First-principles data

* N2TaW (P-6m2): PET-OMat-S (machine-learned potential) conventional cell volume 42.77 Å³, number of formula units Z 1, volume per atom 10.69 Å³